First-principles data

With r²SCAN+rVV10, we obtain for half-Heusler HoNiSb (110) covered by cubic HgF₂ (110) a work of separation of 4.06 J/m² and a shortest distance across of 2.01 Å.

Calculations on TlGa5I6 (C2/m) with r²SCAN+rVV10 yield a computed least direct gap of 1.57 eV and a computed band gap with spin-orbit coupling of 1.49 eV.

Calculations on Ba1 Si2 Zn2 (I4/mmm) with PBEsol yield a resistivity from phonons at 300 K (in the basal plane) of 18.90 μΩ cm, a resistivity from phonons at 300 K (along c) of 29.82 μΩ cm, an electron-phonon coupling constant λ of 0.296 and an electrons' mean free path at 300 K of 12.40 nm.

Calculations on As1 Fe1 Ta1 (Pnma) with r²SCAN yield a shear modulus of 83 GPa.

Calculations on BaYScO4 (Pnma) with r²SCAN with spin–orbit coupling yield a valence spin splitting of 0.00 meV, a valence spin splitting coefficient α of 0.00 eV Å, a conduction spin splitting of 0.00 meV and a conduction spin splitting coefficient α of 0.00 eV Å.

Calculations on SiS2 (P42/nmc) with LDA yield a computed smallest direct gap of 1.791 eV.

Calculations on Gd4 Ge6 Zn5 (Cmc2₁) with r²SCAN yield a resistivity times mean free path along worst axis of 278 ×10⁻¹⁶ Ω m² and a spin polarisation of current of 3 %.

Calculations on tetragonal AgAlS₂ (101) covered by chalcopyrite MgGeP₂ (101), coincidence cell 2 with r²SCAN+rVV10 yield a shortest distance across of 2.39 Å.

With r²SCAN, we obtain for Ca6Au2Sn7 (C2/m) a volume of 28 Å³/atom.

With HISS, we obtain for BaScSiF (P4/nmm) (+0.75% biaxial strain in the (100) plane) a lowest optical phonon at the zone centre (negative if imaginary) of 58.63 cm⁻¹.

Calculations on n-type carriers in Ba1 Ca1 Sn1 (Pnma) with r²SCAN with spin–orbit coupling (remark: The undoped crystal's own electrons and holes change the coefficient by 10 μV/K or more up to 10¹⁸ per cm³ at 600 K and up to 10¹⁹ at 900 K, and the second set's often at heavier doping and lower temperature too. Those values hang on the gap, and on giving electrons and holes the same relaxation time. r2SCAN usually makes a gap too narrow. HSE06 gives these bands a gap of 0.57 eV) yield a Seebeck coefficient at 300 K (doping 1e+18 per cm³) of -368 μV/K, a Seebeck coefficient at 300 K (doping 1e+19 per cm³) of -182 μV/K, a Seebeck coefficient at 300 K (doping 1e+20 per cm³) of -59 μV/K and a Seebeck coefficient at 300 K (doping 1e+21 per cm³) of -47 μV/K.

With r²SCAN, we obtain for Fr2 Pd3 Te4 (Fmmm) a computed smallest direct gap of 1.112 eV.

With HSE06, we obtain for Ti substituting for Al (site 1 of 2) in D022 TaAl3 (I4/mmm) (2.08% Ti) a density of states within about 0.4 eV of the Fermi level of 0.154 states/eV per atom.

With r²SCAN, we obtain for Ge2 Pt3 (Cmcm) a unscreened plasma energy of free electrons of 5.30 eV, a least unscreened plasma energy over polarisations of 4.48 eV, a lowest plasmon of 18.88 eV, a plasmonic quality −ε1/ε2 at 633 nm of 0.15, a sunlight absorbed by an opaque piece of 41 % and a daylight through a 10 nm film of 27 %.

Calculations on Ba4CaGd3Y4O15 (Pm) with r²SCAN (remark: the magnetic order is undecided) yield a largest atomic moment of 6.86 μB, a magnetisation of 0.21 T and a lead of parallel spins over the best other order of 0.0 meV per magnetic atom.

Calculations on As2 In1 K3 (Ibam) with HSE06 yield a computed band gap of 1.3 eV.

Calculations on cubic perovskite CsCaCl₃ (Pm3̄m) with r²SCAN+rVV10 yield an energy above hull of 0.0 meV/atom, a cohesive energy of 4.08 eV/atom and a density of 3.00 g/cm³. Experiment gives it a density of 2.9 g/cm³.

With r²SCAN, we obtain for Co₇₇Ta₁₅Cr₈ glass (at.%) (remark: a learned potential made the glass) a density of 10.520 g/cm³, a mean coordination of 12.64, a mean bond length of 2.591 Å and a formation energy of 0.110 eV/atom.

With r²SCAN, we obtain for Cs2 F6 Pd1 Rb1 (I4/mmm) an electron mass (in the ab plane) of 36 m_e.

With r²SCAN+rVV10, we obtain for PtS (P42/m) a shear modulus of 55 GPa and a Young's modulus of 150 GPa.

With HSE06+BSE, we obtain for C1 I2 N2 Sr2 (C2/m) a binding energy of the lowest direct exciton of 0.805 eV and a refractive index at 589 nm with excitons of 2.028.

With r²SCAN, we obtain for a random alloy of Co21Ga1.5Cr0.5B6 (Fm-3m) a mean sizes of spin moments in atomic spheres (Co) of 1.38 μB, a mean sizes of spin moments in atomic spheres (Cr) of 2.43 μB and a mean sizes of spin moments in atomic spheres (B) of 0.09 μB.

With r²SCAN, we obtain for Mg2 N3 Nb1 (Cmc2₁) a net moment of 0.0 μB/atom.

Calculations on Ag1 Au2 Ti1 (P4/mmm) with r²SCAN yield a permittivity at 633 nm (ε1) of -7.5 and a permittivity at 633 nm (ε2) of 14.

With r²SCAN+U, we obtain for Ni1 O6 Ti1 Y2 (R3) a Neel temperature of 6.6 K, a mean field temperature of 7.9 K, a Curie Weiss temperature of -5.5 K, a magnon bandwidth of 2.2 meV and a fastest magnon speed of 1.2 km/s.

With r²SCAN, we obtain for O8 Se2 Tb1 V1 (P2₁/m) a nearest neighbours (V–O) of 1.62 Å, a nearest neighbours (Se–O) of 1.67 Å and a nearest neighbours (Tb–O) of 2.26 Å.

With r²SCAN, we obtain for In1 S4 Sb1 (Imma) (600 K) a lattice thermal conductivity within one 100 nm grain (a) of 2.0 W/(m K), a lattice thermal conductivity within one 100 nm grain (b) of 1.5 W/(m K) and a lattice thermal conductivity within one 100 nm grain (c) of 1.5 W/(m K).

With r²SCAN, we obtain for Ba2 Na1 Os6 Si6 Th2 (I4/mmm) a net moment of 0.0 μB/atom.

Calculations on BaTaO2N (P4/mmm) with r²SCAN yield a percent change of axes for 1 percent of volume (a) of 0.35 and a percent change of axes for 1 percent of volume (c) of 0.29.

With HSE06 with spin–orbit coupling, we obtain for As1 In1 Te3 (P2₁/m) a undoped Seebeck coefficient with scattering by density of states (300 K) of -198 μV/K, a undoped Seebeck coefficient with scattering by density of states (600 K) of -123 μV/K and a undoped Seebeck coefficient with scattering by density of states (900 K) of -91 μV/K.

Calculations on Ga4 Ni13 Sc6 (Im3̄m) with r²SCAN yield a mean Bader charge (Sc) of 1.55 e, a mean Bader charge (Ni) of -0.69 e and a mean Bader charge (Ga) of -0.09 e.

Calculations on Ag1 K1 Lu1 Te3 (P2₁/m) with r²SCAN+rVV10 yield a band centre from the Fermi level (filled shells, Lu 4f) of -4.53 eV, an electrons per atom (filled shells, Te 5s) of 1.8, a band centre from the Fermi level (filled shells, Te 5s) of -10.36 eV, an electrons per atom (filled shells, Te 5p) of 4.6 and a band centre from the Fermi level (filled shells, Te 5p) of -1.71 eV.